Computed values

[r2SCAN with spin–orbit coupling] orthorhombic La₂Ba₂O₅ (space group Pnma), hole transport: Seebeck coefficient at 600 K (doping 1e+18 per cm³) = 754 μV/K, Seebeck coefficient at 600 K (doping 1e+19 per cm³) = 556 μV/K, Seebeck coefficient at 600 K (doping 1e+20 per cm³) = 359 μV/K, Seebeck coefficient at 600 K (doping 1e+21 per cm³) = 164 μV/K
[r2SCAN with spin–orbit coupling] orthorhombic CaBaGe (space group Pnma), hole transport (remark: The undoped crystal's own electrons and holes change the coefficient by 10 μV/K or more up to 10¹⁹ per cm³ at 600 K and up to 10²⁰ at 900 K, and the second set's often at heavier doping and lower temperature too. Those values, of which some even have their sign reversed, hang on the gap, and on giving electrons and holes the same relaxation time. r2SCAN usually makes a gap too narrow. HSE06 gives these bands a gap of 0.68 eV): Seebeck coefficient at 600 K (doping 1e+18 per cm³) = 113 μV/K, Seebeck coefficient at 600 K (doping 1e+19 per cm³) = 432 μV/K, Seebeck coefficient at 600 K (doping 1e+20 per cm³) = 255 μV/K, Seebeck coefficient at 600 K (doping 1e+21 per cm³) = 104 μV/K